Q: What does DFT-LDA give for potassium scandium chloride (K$_3$ScCl$_6$) (R$\bar{3}$)?
A: The volume is 28 Å^3/atom.

Q: What does r2SCAN+U give for Fe15In(CO3)16 (P-1)?
A: The volume is 10 Å^3/atom.